- NiAuSn8 in C222, -2% isotropic strain within the (001) plane: LAK electronic DOS in a window of about ±0.2 eV centered on the Fermi energy 0.345 states/eV per atom
- Pb2Hf3S8 in C2/m: r2SCAN+rVV10 Vzz(Pb) -9.89 ×10²¹ V/m², electric field gradient asymmetry η at the lead nucleus 0.89
- ZnNiP in I4/mmm: r2SCAN 300 K lattice-scattering resistivity in the basal plane 9.004 micro-ohm cm, ρph(300 K) along c 32.39 micro-ohm cm, electron-phonon coupling strength λ 0.202, mean free path of electrons at room temperature 14.80 nm
- Sb(0001) deposited on ε-TaN-structured TaN(10−11): r2SCAN+rVV10 work of separation W_sep 1.15 J m⁻², Wad (capped at 2γ_metal) 0.601 J m⁻², wetting angle 0 deg, interfacial separation 2.00 Å
- Ag2CdSiTe3Se(221) surface in Cm: r2SCAN+rVV10 depth of the conduction band minimum below the vacuum level in semilocal DFT 4.43 eV, surface semi-local DFT ionization potential (IP) 5.21 eV
- Ca2AlNO2 in Cmc21: PBEsol min. optical phonon freq. at Γ (imag. as negative) 104.1 1/cm, average ε∞ 3.906, long-wavelength index of refraction (isotropic average) 1.976
- GeRuSe in Pmn21: r2SCAN+rVV10 bulk modulus B 144 GPa
- In2AlF9 in P321: r2SCAN bulk modulus B 61 GPa
- Mo3Rh2Co in P-6m2: HSE06 (remark: doubtful: the run may have ended in a false, metastable or unconverged electronic or spin state) total magnetic moment per atom 0.4 Bohr magnetons per atom
- Ca2BiGaO6 in R3: r2SCAN modulus of rigidity 63 GPa, Young modulus 164 GPa
- Ta4Nb4MnFe in Cmmm, +0.8% uniaxial strain along [010]: PBEsol min. optical phonon freq. at Γ (imag. as negative) 75.11 1/cm
- Hf2Ti3C4 in C2/m: r2SCAN optical absorption per unit volume of a small spherical particle in water between 400 and 700 nm 13 μm²/μm³, optical absorption per unit volume of a small spherical particle in water between 700 and 1350 nm 5.4 μm²/μm³